Computed values

With r²SCAN, we obtain for Sr<sub>3</sub>Sc(BO<sub>3</sub>)<sub>3</sub> [R-3] an elastic constant (C15) of 11.7 GPa.

With r²SCAN, we obtain for Rb<sub>2</sub>Cu<sub>2</sub>Si<sub>8</sub>O<sub>19</sub> [P2<sub>1</sub>/m] an elastic constant (C11) of 88.6 GPa, an elastic constant (C12) of 1.3 GPa, an elastic constant (C13) of 24.2 GPa, an elastic constant (C22) of 72.8 GPa, an elastic constant (C23) of 16.5 GPa and an elastic constant (C33) of 74.1 GPa.

Calculations on Sc<sub>2</sub>HfS<sub>4</sub> [Cmmm] with r²SCAN yield an elastic constant (C11) of 131 GPa, an elastic constant (C12) of 31.8 GPa, an elastic constant (C13) of 58.2 GPa, an elastic constant (C22) of 189 GPa, an elastic constant (C23) of 21.1 GPa and an elastic constant (C33) of 175 GPa.

With r²SCAN, we obtain for EuCu<sub>5</sub>In [R-3m] an elastic constant (C11) of 145 GPa, an elastic constant (C12) of 77.0 GPa, an elastic constant (C13) of 63.3 GPa, an elastic constant (C33) of 178 GPa, an elastic constant (C44) of 37.1 GPa and an elastic constant (C14) of -4.7 GPa.

Calculations on La2Rh2Al3 [C2/m] with r²SCAN yield an elastic constant (C11) of 120 GPa, an elastic constant (C12) of 76.1 GPa, an elastic constant (C13) of 60.4 GPa, an elastic constant (C22) of 147 GPa, an elastic constant (C23) of 69.5 GPa and an elastic constant (C33) of 145 GPa.

With r2SCAN+rVV10, we obtain for In<sub>3</sub>AsSe<sub>6</sub> [P-1] an elastic constant (C11) of 62.5 GPa, an elastic constant (C12) of 8.6 GPa, an elastic constant (C13) of 22.9 GPa, an elastic constant (C22) of 59.0 GPa, an elastic constant (C23) of 23.4 GPa and an elastic constant (C33) of 37.8 GPa.

Calculations on GaSbCl<sub>6</sub> [P2<sub>1</sub>/c] with r2SCAN+rVV10 yield an elastic constant (C44) of 5.0 GPa, an elastic constant (C55) of 5.3 GPa, an elastic constant (C66) of 7.5 GPa, an elastic constant (C15) of -0.5 GPa, an elastic constant (C25) of 0.4 GPa and an elastic constant (C35) of 0.2 GPa.

Calculations on Rh<sub>4</sub>Zn<sub>2</sub>GaSn [P4/mmm] with r²SCAN yield an elastic constant (C11) of 325 GPa, an elastic constant (C12) of 123 GPa, an elastic constant (C13) of 149 GPa, an elastic constant (C33) of 305 GPa, an elastic constant (C44) of 100 GPa and an elastic constant (C66) of 76.6 GPa.

With r²SCAN, we obtain for Ba<sub>2</sub>Mg<sub>3</sub>InGe<sub>4</sub> [P-4m2] an elastic constant (C11) of 83.4 GPa, an elastic constant (C12) of 32.8 GPa, an elastic constant (C13) of 25.7 GPa, an elastic constant (C33) of 94.8 GPa, an elastic constant (C44) of 33.4 GPa and an elastic constant (C66) of 24.8 GPa.

With r2SCAN+rVV10, we obtain for CrW<sub>2</sub>Se<sub>2</sub>S<sub>4</sub> [R3m] an elastic constant (C11) of 208 GPa, an elastic constant (C12) of 53.4 GPa, an elastic constant (C13) of 10.3 GPa, an elastic constant (C33) of 45.6 GPa, an elastic constant (C44) of 13.3 GPa and an elastic constant (C14) of 1.2 GPa.

With r2SCAN+rVV10, we obtain for Ag2MnGeSe4 [Pmn21] an elastic constant (C11) of 67.1 GPa, an elastic constant (C12) of 40.7 GPa, an elastic constant (C13) of 33.5 GPa, an elastic constant (C22) of 71.3 GPa, an elastic constant (C23) of 45.0 GPa and an elastic constant (C33) of 82.1 GPa.

Calculations on α-lead(II) orthovanadate with r²SCAN yield an elastic constant (C46) of -2.4 GPa.

With r2SCAN+rVV10, we obtain for InSbSe [Cm] an elastic constant (C44) of 26.0 GPa, an elastic constant (C55) of 18.3 GPa, an elastic constant (C66) of 21.7 GPa, an elastic constant (C15) of 5.1 GPa, an elastic constant (C25) of 9.1 GPa and an elastic constant (C35) of -0.5 GPa.

With r²SCAN, we obtain for Ca2AgAl [P21/m] an elastic constant (C46) of 5.3 GPa.

Calculations on ErNi2P2 [I4/mmm] with r²SCAN yield an elastic constant (C11) of 290 GPa, an elastic constant (C12) of 74.3 GPa, an elastic constant (C13) of 118 GPa, an elastic constant (C33) of 273 GPa, an elastic constant (C44) of 115 GPa and an elastic constant (C66) of 64.3 GPa.

Calculations on Sc<sub>2</sub>Ir<sub>3</sub>ZnSi<sub>4</sub> [P-4m2] with r²SCAN yield an elastic constant (C11) of 202 GPa, an elastic constant (C12) of 127 GPa, an elastic constant (C13) of 167 GPa, an elastic constant (C33) of 258 GPa, an elastic constant (C44) of 53.4 GPa and an elastic constant (C66) of 34.5 GPa.